DFT-HSE06 gives VSi (No. 198) a volume of the conventional unit cell (Z = 4) of 103.0 Å³.